Calculated properties

Compound; Space group; System; Theory; Remark; Result
Fm-3m BaTe(100) on P63/mmc CaIn2P2(0001); -; -; r2SCAN+rVV10; -; "work of separation 0.807 J/m²; shortest distance across 2.95 Å; interface dipole -1.49 eV"
orthorhombic GeAsSe; Pnna; O on the Se site; r2SCAN+rVV10 with HSE06 band edges; further charges may be stable; "transition level above valence band (0/-2) 2.16 eV; transition level below conduction band (0/-2) 0.11 eV"